First-principles data

crystal & space group & functional & remark & result \\
\hline
cubic indium & Pm-3m & DFT-LDA & - & unit cell volume (1 atom) 26.47 Å³ \\
orthorhombic Ga2AlSb3 & C222 & r²SCAN & - & unit cell volume (24 atoms) 697.4 Å³ \\
tetragonal Y2Zn2In & P4/mbm & HSE & - & unit cell volume (Z = 2) 230.7 Å³ \\
rutile zinc fluoride & - & GGA-PBEsol & doubtful & unit cell volume (Z = 2) 69.96 Å³ \\
2H-silver indium oxide & - & GGA-PBEsol & - & unit cell volume 117.3 Å³; number of formula units Z 2; volume per atom 14.66 Å³ \\
monoclinic Mg2GeSiN4 & Pc & r2SCAN+rVV10 & - & unit cell volume 177.6 Å³; number of formula units Z 2 \\
orthorhombic Ti2SiGeO8 & Immm & r²SCAN & - & unit cell volume 227.6 Å³; number of formula units Z 2 \\
trigonal Sn3TeS2Se3 & P3m1 & rVV10 & - & unit cell volume 241.2 Å³; number of formula units Z 1; volume per atom 26.80 Å³ \\